With M11-L, we obtain for Cd substituting for Cu in theta-Al2Cu (space group I4/mcm) (12.5% Cd) a mean density of states in a window of roughly ±0.4 eV centred on EF of 0.316 states/eV per atom. With PBEsol, we obtain for tetragonal Ga4InRhY (space group P4/mmm, tetragonal) a mean density of states in a window of roughly ±0.4 eV centred on EF of 0.297 states/eV per atom.